formula & space group & case & theory & percentage ratio of third-order to harmonic forces under classical thermal sampling & four-phonon share of heat-carrying phonon scattering in per cent & coherences' conductivity κ$_{C}$ as a percentage of total lattice thermal conductivity \\
\hline
MgMnInO$_{4}$ & P4$_{1}$22 & at 300 K & r2SCAN+U & 16 & 3 & 5 \\